{"compound": "Zn2P2Se6", "space_group": "P-31c", "method": "a calculation of effective masses (r2SCAN on HSE06+D3's structure, without spin-orbit coupling)", "energy separation between the VBM and the opposite-spin valence band edge [eV]": 0.00}
{"compound": "TiTaSi4", "space_group": "P21/m, No. 11", "system": "P21/m configuration, 67% heteroatomic pairs", "method": "LDA", "mean atomic volume [Å³/atom]": 14}
{"compound": "Ba3NbSb3O", "space_group": "Pnma, No. 62", "method": "r2SCAN+rVV10", "formation energy [eV atom⁻¹]": -1.5}
{"compound": "TaWMoRh", "space_group": "F-43m, No. 216", "method": "PBEsol", "mean atomic volume [Å³/atom]": 16}